Simulation summary

Crystal, Space group, Theory, V/N [Å3/atom]
Fr2Pd3US6, Fmmm, r2SCAN+rVV10, 26.8